We ran r2SCAN+rVV10 on C4 K4 Pd1 Rh1 in #164 and found that its mass per unit volume is 2.90 g/cc, its cohesive energy E_c is 4.36 eV atom⁻¹ and its DOS at the Fermi level is 0.21 per eV per atom.
When strontium hexaferrite (SrFe₁₂O₁₉) is calculated with r2SCAN+U, the mass per unit volume is 5.07 g/cc and the ΔE vs. competing phases is 1 meV atom⁻¹. Experimentally, it has a density of 5.14 g/cm³ (magnetoplumbite, X-ray density).
We ran DFT (PBE) on Ti in Fm-3m and found that its density of states N(E) averaged over approximately E_F ± 0.2 eV is 1.637 states/eV per atom and its average Fermi velocity is 3.568 10⁵ m/s.
We ran r2SCAN, on the structure from r2SCAN+rVV10, of the electrons alone on Br1 Hg1 I1 in #19 and found that its index of refraction computed with r²SCAN is 2.146 and its optical birefringence from the r2SCAN functional is 0.263.
When HfZr2MoC4 in Cm is calculated with DFT (PBE), the cell volume per atom is 12.1 A^3/atom.
When Na2Mn2Cl7 in C2/m is calculated with r2SCANh, the calculated band gap is 0.82 eV.
When Cs2PtHg in R3m is calculated with DFT (r2SCAN), the mass per unit volume is 5.84 g/cc, the ΔE vs. competing phases is 162 meV atom⁻¹ and the cohesive energy E_c is 1.97 eV atom⁻¹.
We ran DFT (PBEsol) on ordered ScSe₀.₅S₀.₅ in #123 and found that its mass per unit volume is 4.549 g/cc, its average nearest-neighbor distance is 2.637 Å, its average nearest-neighbor distance around S (CN = 6) is 2.637 Å and its average nearest-neighbor distance around Se (CN = 6) is 2.637 Å.
We ran DFT-LDA on Heusler TiNi2Ga in Fm-3m and found that its density of states N(E) averaged over approximately E_F ± 0.2 eV is 0.807 states/eV per atom, its average Fermi velocity is 2.973 10⁵ m/s, its isotropic shear modulus μ (Hill approximation) is 59.84 GPa, its Young's modulus (Voigt–Reuss–Hill average) is 163.6 GPa, its C11 is 238.3 GPa and its C12 is 188.4 GPa.
When B2 Cd1 Mg1 O5 in #1 is calculated with hybrid DFT (HSE06), the calculated band gap is 4.55 eV.
We ran PBE+D3(BJ) on Mo1 Re1 S2 Se2 in #156 and found that its cell length a is 3.168 Å, its lattice constant c is 24.87 Å, its mass per unit volume is 7.748 g/cc and its average nearest-neighbor distance is 2.452 Å.
We ran DFT (r2SCAN) on N1 V1 in #194 (spin polarization neglected) and found that its calculated band gap is 0.00 eV. When N1 V1 (NaCl type, Fm-3m) is measured, the band gap is 0 eV (a metal, no gap).
We ran DFT-LDA on ferroelectric NaNO₂ ((010) biaxial strain, ε = -1%) and found that its m_e* is 2.46 m0.
We ran DFT (r2SCAN) on Au1 Cd2 F6 Nb1 in #162 and found that its lowest principal plasma energy is 0.16 eV, its total solar absorptance of a smooth, flat surface is 40 %, its −Re(ε)/Im(ε) at a wavelength of 633 nm is 5.30, its R(633 nm) is 65 % and its visible light transmittance of a film 10 nm thick is 92 %.
When C1 Se3 Zn1 in #167 is calculated with DFT (PBE) (remark: doubtful: the gap is so narrow that the bands may be crossed or inverted), the calculated band gap is 0.05 eV.
We ran DFT (r2SCAN) on Al1 Mn1 Si1 in #107 and found that its shear modulus μ is 154 GPa and its modulus of elasticity is 363 GPa.